Simulation summary

Formula & Space group & Case & Functional & Remark & Result \\
\hline
Fe2PtPdNi2 & P4/mmm & (110) surface, 7.4 Å film & hybrid DFT (HSE06) & doubtful & work function Φ 4.45 eV \\
tetragonal Ba5Pt2Ge & I4/mcm, tetragonal & - & DFT (r2SCAN) & - & density of states at the Fermi level with spin-orbit coupling 0.73 per eV per atom \\